DFT results

spinel Sn3N4 (space group Fd-3m) by a fit to the RPA's screening (on r2SCAN's bands) → inverse screening length 1.39 Å⁻¹
Ca2WTeO8 (space group P2) by a fit to the RPA's screening (on r2SCAN's bands) → inverse screening length 1.41 Å⁻¹
MgO (space group Fm-3m) by a fit to the RPA's screening (on r2SCAN's bands) → inverse screening length 1.45 Å⁻¹
tetragonal LaVO₄ by a fit to the RPA's screening (on r2SCAN's bands) → inverse screening length 1.35 Å⁻¹